{"formula": "Ti₂Mo₂Ru", "sg": "I4/mmm", "xc": "r2SCAN", "energy above hull [meV/atom]": 0.0, "cohesive energy [eV/atom]": 5.84, "states at Fermi level [per eV per atom]": 0.44, "unenhanced Sommerfeld coefficient [mJ/(mol K²)]": 5.15, "density [g/cm³]": 8.51}